## MnFrSe2 (space group C2/c)
r2SCAN+rVV10 shifted to the HSE06 gap results
calculated absorption onset energy minus bandgap: 0.08 eV
direct optical absorption onset E_onset at 10 μm⁻¹: 1.64 eV
direct optical absorption coefficient α at λ = 589 nm: 2.0 per μm
photovoltaic efficiency limit of a 0.5 μm film from direct optical transitions: 30.3 %

## ZrSc2Li2Se6 (space group C2/m)
r2SCAN shifted to the HSE06 gap results
calculated absorption onset energy minus bandgap: 0.83 eV
direct optical absorption onset E_onset at 10 μm⁻¹: 2.56 eV
direct optical absorption coefficient α at λ = 589 nm: 0.00 per μm
photovoltaic efficiency limit of a 0.5 μm film from direct optical transitions: 8.3 %

## TiZr3S8 (space group R-3m)
r2SCAN+rVV10 shifted to the HSE06 gap results
calculated absorption onset energy minus bandgap: 0.36 eV
direct optical absorption onset E_onset at 10 μm⁻¹: 2.17 eV
direct optical absorption coefficient α at λ = 589 nm: 7.9 per μm
photovoltaic efficiency limit of a 0.5 μm film from direct optical transitions: 23.9 %

## Nb3TiO2Cl7 (space group C2/c)
r2SCAN+U shifted to the HSE06 gap results
calculated absorption onset energy minus bandgap: 0.16 eV
direct optical absorption onset E_onset at 10 μm⁻¹: 2.82 eV
direct optical absorption coefficient α at λ = 589 nm: 1.7 per μm
photovoltaic efficiency limit of a 0.5 μm film from direct optical transitions: 17.9 %

## Cs5BiO (space group Immm)
r2SCAN+rVV10 shifted to the HSE06 gap results
calculated absorption onset energy minus bandgap: 0.36 eV
direct optical absorption onset E_onset at 10 μm⁻¹: 1.76 eV
direct optical absorption coefficient α at λ = 589 nm: 9.8 per μm
photovoltaic efficiency limit of a 0.5 μm film from direct optical transitions: 18.7 %

## TcAuBr6 (space group C2/m)
r2SCAN+rVV10 shifted to the HSE06 gap results
calculated absorption onset energy minus bandgap: 0.07 eV
direct optical absorption onset E_onset at 10 μm⁻¹: 1.35 eV
direct optical absorption coefficient α at λ = 589 nm: 7.8 per μm
photovoltaic efficiency limit of a 0.5 μm film from direct optical transitions: 30.9 %

## Ag2MnB2O6 (space group R-3)
r2SCAN+U shifted to the HSE06 gap results
calculated absorption onset energy minus bandgap: 0.00 eV
direct optical absorption onset E_onset at 10 μm⁻¹: 2.78 eV
direct optical absorption coefficient α at λ = 589 nm: 0.00 per μm
photovoltaic efficiency limit of a 0.5 μm film from direct optical transitions: 8.8 %

## ScYTl2S4 (space group P2/m)
r2SCAN+rVV10 shifted to the HSE06 gap results
calculated absorption onset energy minus bandgap: 1.46 eV
direct optical absorption onset E_onset at 10 μm⁻¹: 3.35 eV
direct optical absorption coefficient α at λ = 589 nm: 0.0052 per μm
photovoltaic efficiency limit of a 0.5 μm film from direct optical transitions: 2.9 %

## Pu3O8 (space group Cmcm)
r2SCAN shifted to the HSE06 gap results
calculated absorption onset energy minus bandgap: 0.10 eV
direct optical absorption onset E_onset at 10 μm⁻¹: 1.70 eV
direct optical absorption coefficient α at λ = 589 nm: 31 per μm
photovoltaic efficiency limit of a 0.5 μm film from direct optical transitions: 29.1 %

## CrIn2MgF6 (space group I4/mmm)
r2SCAN+U shifted to the HSE06 gap results
calculated absorption onset energy minus bandgap: 1.40 eV
direct optical absorption onset E_onset at 10 μm⁻¹: 5.03 eV
direct optical absorption coefficient α at λ = 589 nm: 0.00 per μm
photovoltaic efficiency limit of a 0.5 μm film from direct optical transitions: 1.3 %

## CoBa3O5 (space group I4/mcm)
r2SCAN+U shifted to the HSE06 gap results
calculated absorption onset energy minus bandgap: 0.10 eV
direct optical absorption onset E_onset at 10 μm⁻¹: 3.02 eV
direct optical absorption coefficient α at λ = 589 nm: 0.14 per μm
photovoltaic efficiency limit of a 0.5 μm film from direct optical transitions: 18.0 %

## FeMn5MgO12 (space group P1)
r2SCAN+U+rVV10 shifted to the HSE06 gap results
calculated absorption onset energy minus bandgap: 0.22 eV
direct optical absorption onset E_onset at 10 μm⁻¹: 3.78 eV
direct optical absorption coefficient α at λ = 589 nm: 0.00 per μm
photovoltaic efficiency limit of a 0.5 μm film from direct optical transitions: 10.7 %

## CdBeTe2 (space group Pmn21)
r2SCAN+rVV10 shifted to the HSE06 gap results
calculated absorption onset energy minus bandgap: 0.43 eV
direct optical absorption onset E_onset at 10 μm⁻¹: 3.31 eV
direct optical absorption coefficient α at λ = 589 nm: 0.00 per μm
photovoltaic efficiency limit of a 0.5 μm film from direct optical transitions: 8.5 %

## Sr3BN3 (space group P4/mmm)
r2SCAN shifted to the HSE06 gap results
calculated absorption onset energy minus bandgap: 0.56 eV
direct optical absorption onset E_onset at 10 μm⁻¹: 2.76 eV
direct optical absorption coefficient α at λ = 589 nm: 2.3 per μm
photovoltaic efficiency limit of a 0.5 μm film from direct optical transitions: 17.6 %

## Pu3Cs4Si4O17 (space group C2/m)
r2SCAN shifted to the HSE06 gap results
calculated absorption onset energy minus bandgap: 0.01 eV
direct optical absorption onset E_onset at 10 μm⁻¹: 1.23 eV
photovoltaic efficiency limit of a 0.5 μm film from direct optical transitions: 31.4 %

## RhSr2K3O6 (space group C2/m)
r2SCAN shifted to the HSE06 gap results
calculated absorption onset energy minus bandgap: 0.02 eV
direct optical absorption onset E_onset at 10 μm⁻¹: 1.71 eV
direct optical absorption coefficient α at λ = 589 nm: 0.58 per μm
photovoltaic efficiency limit of a 0.5 μm film from direct optical transitions: 20.6 %

## ReMnPb2O6 (space group I4mm)
r2SCAN+U shifted to the HSE06 gap results
calculated absorption onset energy minus bandgap: 0.69 eV
direct optical absorption onset E_onset at 10 μm⁻¹: 2.04 eV
direct optical absorption coefficient α at λ = 589 nm: 14 per μm
photovoltaic efficiency limit of a 0.5 μm film from direct optical transitions: 13.1 %

## YbK2I4 (space group I4/mmm)
r2SCAN shifted to the HSE06 gap with spin–orbit coupling results
calculated absorption onset energy minus bandgap: 0.00 eV
direct optical absorption onset E_onset at 10 μm⁻¹: 6.75 eV
direct optical absorption coefficient α at λ = 589 nm: 0.00 per μm
photovoltaic efficiency limit of a 0.5 μm film from direct optical transitions: 11.4 %

## Fe6OF11 (space group Cm)
r2SCAN+U shifted to the HSE06 gap results
calculated absorption onset energy minus bandgap: 0.16 eV
direct optical absorption onset E_onset at 10 μm⁻¹: 3.39 eV
direct optical absorption coefficient α at λ = 589 nm: 0.0059 per μm
photovoltaic efficiency limit of a 0.5 μm film from direct optical transitions: 7.7 %

## AgCuK4As2 (space group C2/m)
r2SCAN+rVV10 shifted to the HSE06 gap results
calculated absorption onset energy minus bandgap: 0.38 eV
direct optical absorption onset E_onset at 10 μm⁻¹: 2.48 eV
direct optical absorption coefficient α at λ = 589 nm: 0.36 per μm
photovoltaic efficiency limit of a 0.5 μm film from direct optical transitions: 15.9 %

## N2SeS2O2 (space group C2/c)
r2SCAN+rVV10 shifted to the HSE06 gap results
calculated absorption onset energy minus bandgap: 0.04 eV
direct optical absorption onset E_onset at 10 μm⁻¹: 2.43 eV
direct optical absorption coefficient α at λ = 589 nm: 0.00 per μm
photovoltaic efficiency limit of a 0.5 μm film from direct optical transitions: 15.2 %

## K3CeP2 (space group Ibam)
r2SCAN+rVV10 shifted to the HSE06 gap results
calculated absorption onset energy minus bandgap: 0.26 eV
direct optical absorption onset E_onset at 10 μm⁻¹: 3.13 eV
direct optical absorption coefficient α at λ = 589 nm: 3.2 per μm
photovoltaic efficiency limit of a 0.5 μm film from direct optical transitions: 18.7 %

## NpAcN3 (space group R-3c)
r2SCAN shifted to the HSE06 gap results
calculated absorption onset energy minus bandgap: 0.46 eV
direct optical absorption onset E_onset at 10 μm⁻¹: 2.34 eV
direct optical absorption coefficient α at λ = 589 nm: 0.41 per μm
photovoltaic efficiency limit of a 0.5 μm film from direct optical transitions: 15.6 %

## Mn3Cs6Cl14 (space group P3)
r2SCAN+U+rVV10 shifted to the HSE06 gap results
calculated absorption onset energy minus bandgap: 0.00 eV
direct optical absorption onset E_onset at 10 μm⁻¹: 2.80 eV
direct optical absorption coefficient α at λ = 589 nm: 0.11 per μm
photovoltaic efficiency limit of a 0.5 μm film from direct optical transitions: 15.4 %

## Pb8InRb5 (space group R-3m)
r2SCAN shifted to the HSE06 gap results
calculated absorption onset energy minus bandgap: 0.06 eV
direct optical absorption onset E_onset at 10 μm⁻¹: 0.63 eV
direct optical absorption coefficient α at λ = 589 nm: 55 per μm
photovoltaic efficiency limit of a 0.5 μm film from direct optical transitions: 8.5 %

## U2H2I3Br (space group P3m1)
r2SCAN+rVV10 shifted to the HSE06 gap results
calculated absorption onset energy minus bandgap: 0.06 eV
direct optical absorption onset E_onset at 10 μm⁻¹: 3.09 eV
direct optical absorption coefficient α at λ = 589 nm: 2.2 per μm
photovoltaic efficiency limit of a 0.5 μm film from direct optical transitions: 21.8 %

## Al4ZnAs4Se (space group R3m)
r2SCAN shifted to the HSE06 gap results
calculated absorption onset energy minus bandgap: 0.52 eV
direct optical absorption onset E_onset at 10 μm⁻¹: 3.66 eV
direct optical absorption coefficient α at λ = 589 nm: 0.00 per μm
photovoltaic efficiency limit of a 0.5 μm film from direct optical transitions: 7.7 %

## Cs2KGaAs2 (space group Ibam)
r2SCAN+rVV10 shifted to the HSE06 gap results
calculated absorption onset energy minus bandgap: 0.28 eV
direct optical absorption onset E_onset at 10 μm⁻¹: 2.29 eV
direct optical absorption coefficient α at λ = 589 nm: 7.4 per μm
photovoltaic efficiency limit of a 0.5 μm film from direct optical transitions: 23.1 %

## YZrIrO6 (space group P-31c)
r2SCAN shifted to the HSE06 gap results
calculated absorption onset energy minus bandgap: 0.01 eV
direct optical absorption onset E_onset at 10 μm⁻¹: 1.61 eV
direct optical absorption coefficient α at λ = 589 nm: 15 per μm
photovoltaic efficiency limit of a 0.5 μm film from direct optical transitions: 29.6 %

## MgFeVP4O14 (space group P1)
r2SCAN+U shifted to the HSE06 gap results
calculated absorption onset energy minus bandgap: 0.01 eV
direct optical absorption onset E_onset at 10 μm⁻¹: 4.70 eV
direct optical absorption coefficient α at λ = 589 nm: 0.00 per μm
photovoltaic efficiency limit of a 0.5 μm film from direct optical transitions: 9.5 %

## HgAg2SiTe3Se (space group Cm)
r2SCAN+rVV10 shifted to the HSE06 gap results
calculated absorption onset energy minus bandgap: 0.06 eV
direct optical absorption onset E_onset at 10 μm⁻¹: 1.88 eV
direct optical absorption coefficient α at λ = 589 nm: 13 per μm
photovoltaic efficiency limit of a 0.5 μm film from direct optical transitions: 28.5 %

## HfGeSe4 (space group Cmc21)
r2SCAN+rVV10 shifted to the HSE06 gap results
calculated absorption onset energy minus bandgap: 0.52 eV
direct optical absorption onset E_onset at 10 μm⁻¹: 2.31 eV
direct optical absorption coefficient α at λ = 589 nm: 7.5 per μm
photovoltaic efficiency limit of a 0.5 μm film from direct optical transitions: 19.4 %